1. Tm2FeC4 [#72]: DFT (r2SCAN) non-4f contribution to the total magnetic moment 0.00 μB per formula unit
2. Ta6IrSn [#200]: DFT (r2SCAN) N(EF) 0.88 per eV per atom
3. In2GaSb3 [#44]: PET-OMAD-S (machine-learned potential) lowest optical phonon frequency at Γ (imaginary shown as negative) 43.54 cm^-1, Tr(κL)/3 at room temperature 9.348 W/m-K, average lattice thermal conductivity of the isotopically pure crystal at room temperature 9.401 W/m-K
4. CaInSn [#194]: DFT (r2SCAN) lowest optical phonon frequency at Γ (imaginary shown as negative) -53.07 cm^-1
5. CuZn2(AsO4)2 [P-1], at 300 K: DFT (r2SCAN) lattice thermal conductivity 5.8 W/m-K, isotopically pure lattice thermal conductivity 5.8 W/m-K, lattice thermal conductivity κL for 100 nm grains 3.9 W/m-K, lattice thermal diffusivity 2.3 mm²/s, constant-volume volumetric heat capacity ρc_v 2.56 MJ/(m³ K), anharmonic phonon line width in % of frequency (heat-capacity-weighted average) 2.0
6. CuPtAsS2 [Cmc21], holes: HSE06 with spin–orbit coupling S (900 K, doping 1e+18 cm⁻³) -1 μV K⁻¹, S (900 K, doping 1e+19 cm⁻³) 200 μV K⁻¹, S (900 K, doping 1e+20 cm⁻³) 187 μV K⁻¹, S (900 K, doping 1e+21 cm⁻³) 105 μV K⁻¹
7. Co21Al2B6 [#225]: DFT (r2SCAN) shear modulus μ 92.7 GPa, Young's modulus of elasticity 245 GPa, Poisson's coefficient ν 0.32, volumetric mass density 8.04 g/cc, modulus of hydrostatic compression 231 GPa, universal elastic anisotropy index 0.61
8. CrCo2Ge Heusler alloy: MS2 computed electronic band gap 0.00 eV
9. MgSnN2 [#122], uniaxial [100] strain of +2%: PET-MAD-S 1.6 (machine-learned potential) elastic strain energy 1.837 meV/atom, axial stress under uniaxial loading (tensile positive) 2.138 GPa
10. YRhBN [#129]: DFT (r2SCAN) Y 4d partial density of states at the Fermi level per eV per Y atom 0.27, Rh 4d partial density of states at the Fermi level per eV per Rh atom 0.32, B 2p partial density of states at the Fermi level per eV per B atom 0.27, N 2p partial density of states at the Fermi level per eV per N atom 0.093
11. Mo3NbC2N2 [R-3m]: DFT (r2SCAN) density of states N(E) averaged over approximately EF ± 0.2 eV 0.548 states/eV per atom
12. PbBiBS4 [#4]: r²SCAN+rVV10 energy above the convex hull 8 meV/atom, atomisation energy per atom 4.02 eV/atom, volumetric mass density 5.65 g/cc, ΔHf (incl. SOC) -0.478 eV/atom